Sc₂ZnAl₂ (100) (P4/mbm, No. 127), 6.5 Å thin film by HSE12s => density of states within about 0.2 eV of the Fermi energy 0.659 states/eV per atom
glassy La₂Si₂O₇, Pt-on-Si substitution, average over sites by r2SCAN (remark: the same calculation in HSE06 failed its lab check; a learned potential made the glass) => trap level Et − Ev (+1/0) 0.55 eV, trap level Et − Ev (0/-1) 1.33 eV, trap level Et − Ev (-1/-2) 1.87 eV, trap level Et − Ev (-2/-3) 3.25 eV, trap level Et − Ev (-3/-4) 2.82 eV, trap level Et − Ev (0/-2) 1.60 eV
HfCo₄Ga₃ (P4/mmm, No. 123) by r2SCAN => net magnetic moment μ 0.00 μB per atom
ZrRu2RhB (P4/mmm) by r2SCAN => shear modulus of elasticity 148 GPa, E-modulus 371 GPa, Poisson's coefficient ν 0.25, density 9.80 g cm⁻³, incompressibility K 249 GPa, elastic anisotropy index Aᵁ 0.25
Ir2In3 (P-3m1) by r2SCAN => incompressibility 150 GPa
Co2Pt2Cu3 (R3m) by PBEsol+DMFT => max. long-lived d moment (PM state) 1.584 μ_B, largest unscreened (instantaneous) d-shell local moment 1.862 μ_B
Ca₂Mn₂C₂N (C2/m, No. 12) by r2SCAN => plasma energy ħω_p 2.40 eV, rms band velocity at the Fermi level 4.78 ×10⁵ m/s, ρλ 43.3 ×10⁻¹⁶ Ω m², lowest plasma frequency ωp 0.39 eV, largest principal plasma frequency 4.06 eV, ρλ product along the best axis 15.8 ×10⁻¹⁶ Ω m²
Cmc21 HfGeTe4(010) on Pnma SnS(100) by r2SCAN+rVV10 with HSE06 band edges => barrier height for holes going from HfGeTe₄ to SnS 0.13 eV
HfZr₂C₃ (P-3m1, No. 164) by r2SCAN => phonon cutoff energy 85 meV
Ag₃TaTe₂Se₂ (001) (Cmm2, No. 35), a half-occupied layer of Ag termination above 2 Te, from the bulk band edges by r2SCAN+rVV10 => surface EA 3.04 eV
C₄H₆CaN₆O₈P₂ (P2₁/c, No. 14) by r2SCAN+rVV10 => hole eff. mass (b direction) 16 m_e, hole effective mass at 6° from the a* axis 29 m_e, effective hole mass along a direction tilted 6° from the c axis 34 m_e
BiCuP2Se6 (R-3) by r2SCAN+rVV10 => specific heat at constant volume at 298 K 0.284 J/g·K
AgPtTeO6 (C2/c), at 600 K by r2SCAN => upper cut-off frequency enclosing 50% of the integrated spectral thermal conductivity κ(ω) 66 1/cm, upper cut-off frequency enclosing 90% of the integrated spectral thermal conductivity κ(ω) 163 1/cm
Li₅Fe₃O₈ (C2, No. 5), double counting: following, bands: pbesol, kelvin: 600 by PBEsol+DMFT at 600 K => smaller of the magnetic-ion shares of the valence and conduction band edge states in DMFT, taken as 0 when no gap exists or a wide band sets it 13 %
glassy hafnium lanthanum aluminum oxide (Hf₀.₅₉La₀.₂₄Al₀.₁₇O₁.₇₉₅) by r2SCAN+rVV10 (remark: a learned potential made the glass; this method failed its lab check; its conductivities tend to be low) => κAF(600 K) 0.916 W/(m·K)
orthorhombic SrPbO3 (Pnma) by r2SCAN => shear modulus of elasticity 57.1 GPa, E-modulus 148 GPa, Poisson's coefficient ν 0.30, density 7.71 g cm⁻³, incompressibility K 124 GPa, elastic anisotropy index Aᵁ 0.08 [expt.: density = 7.828 g/cm³ (perovskite, from unit-cell volume)]
Bi2WO6 (Aea2) by HSE06 => computed smallest valence-to-conduction band separation at the same k-point 3.32 eV
LiPbYS3 (C2/m) by r2SCAN => effective electron mass in the b direction 0.30 m_e, effective electron mass m*e (∥ [10−1]) 0.52 m_e, electron effective mass at 24° from c* 0.69 m_e
BaZn₂PtAu (I4mm, No. 107) by rMS-RPBEl => atomic volume 22.0 Å3/atom
In₂Al₄N₃As₃ (P3m1, No. 156) by rMS-RPBEl => computed band gap Eg 0.00 eV
Sc2Hf3N4 (P-3m1) by PBEsol => lowest zone-centre optic mode frequency (negative when imaginary) 65.27 1/cm, phonon-induced electrical resistivity parallel to the basal plane at 300 K 77.78 μΩ cm, phonon-limited resistivity along the c axis at 300 K 70.38 μΩ cm, λ 0.633, electronic mean free path ℓ at 300 K 3.663 nm
LuRu₂P₂ (I4/mmm, No. 139) by PBEsol => stiffness matrix element C33 326.7 GPa, stiffness matrix element C44 87.88 GPa, ν_VRH 0.268, polycrystalline longitudinal sound velocity 5.874 km/s, vt (polycrystal) 3.308 km/s, Debye temperature from elastic wave velocities 445.3 K
Fe₂PtCu (Pmmn, No. 59) by r2SCAN => magnetic moment on the iron atom 3.05 μ_B, magnetic moment on the platinum atom 0.39 μ_B, magnetic moment on the copper atom 0.10 μ_B
RbCaCdCl₅ (C2/c, No. 15) by HSE06 => computed smallest valence-to-conduction band separation at the same k-point 5.53 eV, computed band gap with SOC 5.52 eV